Calculated properties

| Formula | Symmetry | Functional | Result |
|---|---|---|---|
| ZrMnC | P-62m | r2SCAN meta-GGA | shear modulus 94.3 GPa; Young's modulus 241 GPa; Poisson ratio 0.28; density 7.14 g/cm³; hydrostatic bulk modulus 181 GPa; universal anisotropy index 0.80 |
| SrCa4O5 | C2/m | HSE06 hybrid DFT | calculated band gap 5.16 eV |